DFT results

HSE gives a Ge–vacancy defect pair (Ge_Al–Vac_O) in corundum (aluminium oxide) (remark: Ge_Al–v_O(-3) can rearrange into a lower defect; Ge_Al–v_O can rearrange into a lower defect; some electrons of Ge_Al(-3) may be the host's own) a pairing energy for Fermi level at the conduction band minimum (positive = bound) of 2.91 eV.
HSE predicts that a Cl–Sc defect pair (Cl_O–Sc_Zr) in monoclinic zirconium oxide (remark: the host may rearrange around Cl_O(+3)) has a pairing energy for (Cl_O-Sc_Zr)^•• from Cl_O^••• + Sc_Zr′ (positive = bound) of 1.36 eV.
HSE gives a Ga–Si defect pair (Ga_Al–Si_Al) in wurtzite aluminum nitride a pairing energy for (Ga_Al-Si_Al)^• from Ga_Al^× + Si_Al^• (positive = bound) of 0.03 eV and a pairing energy for (Ga_Al-Si_Al)′ from Ga_Al^× + Si_Al′ (positive = bound) of 0.27 eV.
HSE predicts that a Ca–vacancy defect pair (Ca_Ga–Vac_Ga) in wurtzite gallium(III) nitride (space group P63mc) (remark: Ca_Ga–v_Ga can rearrange into a lower defect) has a pairing energy for (Ca_Ga-Vac_Ga)′′′ from Ca_Ga′ + Vac_Ga′′ (positive = bound) of -0.38 eV.